With GGA-PBEsol, we obtain for Zn3CdTe4 (P-43m) a bulk modulus B of 48 GPa.
Calculations on K3W2Cl9 (P63/m) with r²SCAN+rVV10 yield a cohesive energy of 3.85 eV atom⁻¹.